Simulation summary

Calculations on GaCr3TiSe8 (space group R3m) with r2SCAN and PBEsol+U (remark: signs depend on the cell's orientation) yield a piezoelectric constant e15 of -0.16 C/m², a piezoelectric constant e22 of 0.06 C/m², a piezoelectric constant e31 of -0.02 C/m² and a piezoelectric constant e33 of -0.01 C/m².
Calculations on Mg3Ru2CuSn3 (space group P-62m) with DFT (r2SCAN) yield an electric field gradient (EFG) Vzz at magnesium nuclei of 1.53 ×10²¹ V/m², an EFG asymmetry parameter η at the Mg site of 0.34, a size of the Mg NMR quadrupolar coupling CQ of 7.35 MHz, a frequency of the uppermost Mg NQR line of 2.16 MHz, an electric field gradient (EFG) Vzz at ruthenium nuclei of 6.82 ×10²¹ V/m² and an EFG asymmetry parameter η at the Ru site of 0.00.
With rVV10, we obtain for NbWS2Te2 (space group P-6m2) (on the lattice of TiWS2Te2) a calculated VBM–CBM gap of 0.00 eV.
Calculations on Sr2Zn4InGa3 (space group P-4m2) with DFT (r2SCAN) yield a mean Sr Bader volume of 19.4 Å³, a mean Zn Bader volume of 19.6 Å³, a mean In Bader volume of 24.9 Å³ and a mean Ga Bader volume of 22.6 Å³.